Calculated properties

Q: What does r²SCAN give for Cu3W (space group I4/mmm, tetragonal)?
A: The cell volume is 100.8 Å³ and the number of atoms in the cell is 8.

Q: What does r2SCANh give for Ga2ZnGeN4 (space group I-42m, tetragonal)?
A: The cell volume is 180.2 Å³, the number of atoms in the cell is 16 and the volume per atom is 11.26 Å³.

Task: estimate the r²SCAN result for ZnAuRhTi (space group P4mm, tetragonal).
Answer: cell volume (Z = 1) 60.68 Å³

Q: What does r²SCAN give for Ca2Si3O8 (space group C2/m, monoclinic)?
A: The cell volume is 271.3 Å³ and the number of atoms in the cell is 26.